compound, symmetry, method, result
Y8Zn, No. 139, r2SCAN meta-GGA, average Bader charge of Y 0.33 e; average Bader charge of Zn -1.84 e
Pu2Os3Si, No. 166, r2SCAN meta-GGA, average Bader charge of Pu 1.23 e; average Bader charge of Os -0.88 e; average Bader charge of Si 0.18 e
Sc8C3N, R-3m, r2SCAN meta-GGA, average Bader charge of Sc 1.44 e; average Bader charge of C -2.33 e; average Bader charge of N -2.02 e
Pb2PtPuO6, No. 12, r2SCAN+U, average Bader charge of Pb 1.43 e; average Bader charge of Pt 1.09 e; average Bader charge of Pu 2.52 e; average Bader charge of O -1.08 e
Pd5CuGa6, No. 65, r2SCAN meta-GGA, average Bader charge of Pd -0.57 e; average Bader charge of Cu -0.09 e; average Bader charge of Ga 0.49 e
Ca2Ga2Sn2O9, Pbcn, r2SCAN meta-GGA, average Bader charge of Ca 1.62 e; average Bader charge of Ga 1.93 e; average Bader charge of Sn 2.55 e; average Bader charge of O -1.35 e
GeRuTe, No. 14, r2SCAN meta-GGA, average Bader charge of Ge 0.26 e; average Bader charge of Ru -0.22 e; average Bader charge of Te -0.04 e
Ca2Pd3Al5, No. 72, r2SCAN meta-GGA, average Bader charge of Ca 1.37 e; average Bader charge of Pd -2.51 e; average Bader charge of Al 0.96 e
Ca3Pd7P2, No. 65, r2SCAN meta-GGA, average Bader charge of Ca 1.41 e; average Bader charge of Pd -0.53 e; average Bader charge of P -0.27 e
cubic perovskite CsCdF3, Pm-3m, r2SCAN meta-GGA, average Bader charge of Cs 0.92 e; average Bader charge of Cd 1.50 e; average Bader charge of F -0.80 e
HfNi4As2, P42/mnm, r2SCAN meta-GGA, average Bader charge of Hf 1.76 e; average Bader charge of Ni -0.07 e; average Bader charge of As -0.74 e
ZnNiFeF6, No. 102, r2SCAN+U, average Bader charge of Zn 1.53 e; average Bader charge of Ni 1.51 e; average Bader charge of Fe 1.61 e; average Bader charge of F -0.78 e
Tl3USe3, No. 11, r2SCAN+rVV10, average Bader charge of Tl 0.45 e; average Bader charge of U 1.83 e; average Bader charge of Se -1.06 e
Y3Mg2Pd2CuAl, Amm2, r2SCAN meta-GGA, average Bader charge of Y 1.59 e; average Bader charge of Mg 1.29 e; average Bader charge of Pd -2.45 e; average Bader charge of Cu -2.67 e; average Bader charge of Al 0.21 e
KAg2PS4, No. 121, r2SCAN meta-GGA, average Bader charge of K 0.84 e; average Bader charge of Ag 0.45 e; average Bader charge of P 1.53 e; average Bader charge of S -0.81 e
Ca3La2Si4, Pnma, r2SCAN meta-GGA, average Bader charge of Ca 1.33 e; average Bader charge of La 1.43 e; average Bader charge of Si -1.71 e
Ba2PdAg2, C2/m, r2SCAN meta-GGA, average Bader charge of Ba 1.22 e; average Bader charge of Pd -0.97 e; average Bader charge of Ag -0.74 e
LiSbP4O12, No. 15, r2SCAN meta-GGA, average Bader charge of Li 0.91 e; average Bader charge of Sb 2.24 e; average Bader charge of P 3.88 e; average Bader charge of O -1.56 e
PtAu2In4, P-1, r2SCAN meta-GGA, average Bader charge of Pt -1.00 e; average Bader charge of Au -0.78 e; average Bader charge of In 0.64 e
La2Pd4InAl3, No. 115, r2SCAN meta-GGA, average Bader charge of La 1.58 e; average Bader charge of Pd -1.82 e; average Bader charge of In 0.12 e; average Bader charge of Al 1.33 e
Hf2Zn2Ga, No. 12, r2SCAN meta-GGA, average Bader charge of Hf 1.36 e; average Bader charge of Zn -0.95 e; average Bader charge of Ga -0.84 e
DyCu4Al8, No. 139, r2SCAN meta-GGA, average Bader charge of Dy 1.35 e; average Bader charge of Cu -1.50 e; average Bader charge of Al 0.58 e
Ba7Nb6O21, No. 166, r2SCAN meta-GGA, average Bader charge of Ba 1.60 e; average Bader charge of Nb 2.68 e; average Bader charge of O -1.30 e
KBiGeTe3, P3m1, r2SCAN+rVV10, average Bader charge of K 0.78 e; average Bader charge of Bi 0.84 e; average Bader charge of Ge 0.50 e; average Bader charge of Te -0.70 e